Calculated properties

Calculations on Ti2Ge5C7 in R3m with PET-OMat-S+D3(BJ) (machine-learned potential) yield a unit-cell volume (hexagonal axes) of 516.1 Å³ and a number of formula units Z of 3.
Calculations on Sn2GeSe6 in P-31m with r²SCAN+rVV10 yield a cell volume of 228.1 Å³ and a number of formula units Z of 1.
With HSE06, we obtain for RhPb2 intermetallic in I4/mcm a cell volume V (Z = 4) of 261.6 Å³.
With r2SCAN, we obtain for YPd2Tl3 intermetallic in P6/mmm a unit cell volume of 136.5 Å³ and a number of formula units Z of 1.
With LDA, we obtain for ZrTiTe4 (zirconium titanium telluride) in P2/m a cell volume V of 157.1 Å³ and a number of formula units Z of 1.
Calculations on TiS3 in P21/m with r²SCAN+rVV10 yield a cell volume (8 atoms) of 148.5 Å³ and a volume per atom of 18.57 Å³.
Calculations on BaSr2S3 (barium strontium sulfide) in Immm with PBEsol yield a unit cell volume of 340.1 Å³ and a number of atoms in the cell of 12.
With r2SCAN, we obtain for CaIrCuSi2 (calcium iridium copper silicide) in I-4m2 a conventional cell volume (10 atoms) of 164.1 Å³.